{"compound": "FeCoNi", "space_group": "P3m1", "method": "DFT-PBE", "volume of the unit cell [Å³]": 33.50, "number of atoms in the cell": 3}
{"compound": "Cs2AcBr5", "space_group": "P21/m", "method": "r2SCAN+rVV10", "cell volume V [Å³]": 687.5, "number of atoms in the cell": 16, "volume per atom [Å³]": 42.97}
{"compound": "In4GaSn4", "space_group": "P2/m", "method": "DFT (r2SCAN)", "unit cell volume (9 atoms) [Å³]": 235.0}
{"compound": "ThAuAs2", "space_group": "I4/mmm", "method": "DFT (r2SCAN)", "cell volume [Å³]": 346.4, "number of formula units Z": 4}
{"compound": "TaRh2In", "space_group": "Fm-3m", "method": "DFT-PBEsol", "unit cell volume (Z = 4) [Å³]": 254.6}
{"compound": "La2Ni5B4", "space_group": "C2/m", "method": "DFT (r2SCAN)", "cell volume V [Å³]": 277.9, "number of atoms in the cell": 22, "volume per atom [Å³]": 12.63}
{"compound": "K2Nb3F9", "space_group": "C2/m", "method": "r2SCAN+rVV10", "conventional cell volume [Å³]": 864.1, "number of formula units Z": 4, "volume per atom [Å³]": 15.43}
{"compound": "zinc-blende AlAs", "space_group": "F-43m", "method": "LAK", "conventional cell volume [Å³]": 188.3, "number of atoms in the cell": 8}
{"compound": "Zr2PdSi2", "space_group": "Immm", "method": "MS1", "volume of the unit cell [Å³]": 169.2, "number of atoms in the cell": 10}
{"compound": "PtSn4-type IrSn4", "method": "DFT (r2SCAN)", "volume of the conventional unit cell [Å³]": 464.7, "number of formula units Z": 4}
{"compound": "PdAg8", "space_group": "I4/mmm", "method": "EAM (force field)", "volume of the unit cell (Z = 2) [Å³]": 302.1}
{"compound": "Sb2As2Te3", "space_group": "Pm", "method": "rev-vdW-DF2", "unit cell volume [Å³]": 407.2, "number of atoms in the cell": 14}